crystal  space group  method  remark  total spin moment [μB per formula unit]
Cs2Li2HfS4  P42/mcm  r2SCAN  -  0.00
Li3SF  Pm-3m  r2SCAN  -  0.00
PbMnBr2I2  C2/m  r²SCAN+D3(BJ)  another spin order may be lower  5.00
Sc2CF2  P2_1/m  r²SCAN+rVV10  -  0.00
B-type Sc2O3  -  r2SCAN  -  0.00
La2Os2I  P-6m2  r2SCAN  -  0.00
Nb2WSi2  P4/mbm  r2SCAN  -  0.00
AlFeNi2C  P4/mmm  r2SCAN  another spin order may be lower  1.59
BiCl3  P6_3/m  r2SCAN  -  0.00
HfInB  C2/m  r2SCAN  -  0.00
CoTi2O4  Fd-3m  r2SCAN  doubtful; another spin order may be lower  1.01
NaFe11O17  Cm  PBE+U  another spin order may be lower  4.99
NbFeGa  Imma  r2SCAN  -  2.35
CuPt2TiO7  P-1  HSE06  the magnetic order is undecided  0.00
Ti5Si3  I4/mcm  r2SCAN  -  0.00
ZnSnSb2  I-42d  r²SCAN+rVV10  -  0.00